Calculated properties

formula; space group; theory; result
Br₆InNaZr; P-31c; r2SCAN+rVV10 shifted to the HSE06 gap; "long-wavelength limit of the optical refractive index n_∞ 2.09; high-frequency dielectric constant 4.37; n at 589 nm 2.31; zero-frequency electronic birefringence Δn(0) 0.022; double refraction for 589 nm light 0.048; direct absorption onset at α = 1 μm⁻¹ 2.50 eV"
Ag₂As₂CsK₃; Pm; r2SCAN+rVV10 shifted to the HSE06 gap; "long-wavelength limit of the optical refractive index n_∞ 2.59; high-frequency dielectric constant 6.72; n at 589 nm 3.32; zero-frequency electronic birefringence Δn(0) 0.409; double refraction for 589 nm light 1.022; direct absorption onset at α = 1 μm⁻¹ 1.95 eV"
Cr₄F₂₄NbZr₃; Pm; r2SCAN+U shifted to the HSE06 gap; "long-wavelength limit of the optical refractive index n_∞ 1.48; high-frequency dielectric constant 2.19; n at 589 nm 1.51; zero-frequency electronic birefringence Δn(0) 0.031; double refraction for 589 nm light 0.048; direct absorption onset at α = 1 μm⁻¹ 2.98 eV"
CuO₉Sb₂Sr₃; C2/m; r2SCAN shifted to the HSE06 gap; "long-wavelength limit of the optical refractive index n_∞ 1.99; high-frequency dielectric constant 3.94; n at 589 nm 2.08; zero-frequency electronic birefringence Δn(0) 0.022; double refraction for 589 nm light 0.033; direct absorption onset at α = 1 μm⁻¹ 2.29 eV"
CrMgO₇P₂; P-1; r2SCAN+U shifted to the HSE06 gap; "long-wavelength limit of the optical refractive index n_∞ 1.65; high-frequency dielectric constant 2.72; n at 589 nm 1.66; zero-frequency electronic birefringence Δn(0) 0.040; double refraction for 589 nm light 0.042; V-number 74"
CrMg₁₄O₁₆Zn; Pmmm; r2SCAN+U shifted to the HSE06 gap; "long-wavelength limit of the optical refractive index n_∞ 1.74; high-frequency dielectric constant 3.03; n at 589 nm 1.78; zero-frequency electronic birefringence Δn(0) 0.061; double refraction for 589 nm light 0.118; direct absorption onset at α = 1 μm⁻¹ 2.90 eV"
LiPuI4; P2/m; r2SCAN+rVV10 shifted to the HSE06 gap; "long-wavelength limit of the optical refractive index n_∞ 2.00; high-frequency dielectric constant 3.98; n at 589 nm 2.06; zero-frequency electronic birefringence Δn(0) 0.068; double refraction for 589 nm light 0.079; V-number 21"
K3Y2BiS6; C2/m; r2SCAN+rVV10 shifted to the HSE06 gap; "long-wavelength limit of the optical refractive index n_∞ 2.31; high-frequency dielectric constant 5.35; n at 589 nm 2.44; zero-frequency electronic birefringence Δn(0) 0.148; double refraction for 589 nm light 0.187; V-number 14"
CuRe₂O₈·4H₂O; P-1; r2SCAN+rVV10 shifted to the HSE06 gap; "long-wavelength limit of the optical refractive index n_∞ 1.72; high-frequency dielectric constant 2.96; n at 589 nm 1.74; zero-frequency electronic birefringence Δn(0) 0.038; double refraction for 589 nm light 0.040; V-number 50"
C11H20N2O3; P1; r2SCAN+rVV10 shifted to the HSE06 gap; "long-wavelength limit of the optical refractive index n_∞ 1.59; high-frequency dielectric constant 2.52; n at 589 nm 1.60; zero-frequency electronic birefringence Δn(0) 0.066; double refraction for 589 nm light 0.070; V-number 62"
Ag₈SSe₆; Pm-3; r2SCAN+rVV10 shifted to the HSE06 gap; "long-wavelength limit of the optical refractive index n_∞ 3.20; high-frequency dielectric constant 10.2; n at 589 nm 2.42; direct absorption onset at α = 1 μm⁻¹ 0.80 eV; theoretical excess of the optical onset over the energy gap 0.00 eV; direct absorption onset at α = 10 μm⁻¹ 1.21 eV"
C₁₂H₉FN₂O; Cc; r2SCAN+rVV10 shifted to the HSE06 gap; "long-wavelength limit of the optical refractive index n_∞ 1.78; high-frequency dielectric constant 3.18; n at 589 nm 1.84; zero-frequency electronic birefringence Δn(0) 0.343; double refraction for 589 nm light 0.400; V-number 18"
Tl2ZrCl5F; I4mm; r2SCAN+rVV10 shifted to the HSE06 gap; "long-wavelength limit of the optical refractive index n_∞ 1.96; high-frequency dielectric constant 3.86; n at 589 nm 2.02; zero-frequency electronic birefringence Δn(0) 0.013; double refraction for 589 nm light 0.016; V-number 25"
C₁₇H₁₆O; P2₁; r2SCAN+rVV10 shifted to the HSE06 gap; "long-wavelength limit of the optical refractive index n_∞ 1.82; high-frequency dielectric constant 3.30; n at 589 nm 1.87; zero-frequency electronic birefringence Δn(0) 0.259; double refraction for 589 nm light 0.316; V-number 19"
Se₆Sn₂Tl₃U; C2/m; r2SCAN+rVV10 shifted to the HSE06 gap; "long-wavelength limit of the optical refractive index n_∞ 3.31; high-frequency dielectric constant 11.0; n at 589 nm 3.81; zero-frequency electronic birefringence Δn(0) 0.160; double refraction for 589 nm light 0.284; direct absorption onset at α = 1 μm⁻¹ 1.51 eV"
F₂MoO₂; Cmcm; r2SCAN+rVV10 shifted to the HSE06 gap; "long-wavelength limit of the optical refractive index n_∞ 2.01; high-frequency dielectric constant 4.05; n at 589 nm 2.06; zero-frequency electronic birefringence Δn(0) 0.353; double refraction for 589 nm light 0.395; V-number 27"